First-principles data

formula & symmetry & theory & result \\
\hline
Ba3CdO4 & Cmmm & r²SCAN+D3(BJ) & cell volume V 306.4 Å³; number of atoms in the cell 16; volume per atom 19.15 Å³ \\
Cd3S2Te & I-4m2 & DFT (PBEsol) & unit cell volume (Z = 2) 332.3 Å³; volume per atom 27.69 Å³ \\
Hf2Sn2PtS10 & P3m1 & DFT-LDA & unit-cell volume (15 atoms) 307.3 Å³ \\
YPt2Si & P63/mmc & DFT (PBEsol) & unit cell volume 141.6 Å³; number of formula units Z 2; volume per atom 17.70 Å³ \\